PET-OMat-S+D3(BJ) (machine-learned potential) predicts that As2SeTe2 (C2/m) has a unit cell volume of 515.0 Å³ and a number of atoms in the cell of 20.
HSE06 predicts that triclinic HgZn3Mg4As4 (P1, triclinic) has a unit cell volume of 257.3 Å³ and a number of atoms in the cell of 12.
r2SCAN predicts that orthorhombic ZnSiN2 (Pna21, orthorhombic) has a conventional cell volume of 164.4 Å³ and a number of atoms in the cell of 16.
PBEsol predicts that Ca4Bi2S (Fmmm) has a unit cell volume (Z = 4) of 867.7 Å³.
r2SCAN predicts that orthorhombic Ga2SnGeP4 (Fmm2, orthorhombic) has a cell volume (32 atoms) of 684.3 Å³.
HSE06 predicts that monoclinic Mg2BN2Br (C2/c, monoclinic) has a cell volume of 370.8 Å³, a number of formula units Z of 4 and a volume per atom of 15.45 Å³.
PET-MAD-S 1.6 (machine-learned potential) gives Al2Te2Se (I41md) a cell volume V of 697.6 Å³ and a number of formula units Z of 4.
LDA gives monoclinic Bi3Tl2KS6 (C2/m, monoclinic) a cell volume (Z = 2) of 619.8 Å³.